compound & space group & theory & volume per atom [A^3/atom] \\
\hline
K$_2$InGaSb$_2$ & Cm, no. 8 & TPSSh & 35 \\
V$_4$Mo$_3$Ru & P4/mmm, no. 123 & r2SCAN & 14 \\
Pb4CdS5 & I4/m & r2SCAN & 25 \\
Zr$_4$Mn$_3$Fe$_3$Ni$_2$ & R$\bar{3}$m, no. 166 & r2SCAN & 15 \\
TiTaWAg & P4mm, no. 99 & r2SCAN & 17 \\
Ca3Ge & Cmcm & r2SCAN & 33 \\
La$_2$TiN$_2$S$_2$ & I4/mmm, no. 139 & HSE06 & 17 \\
Fe$_2$Co$_2$Ni$_3$Pt & Fmmm, no. 69 & r2SCAN & 12 \\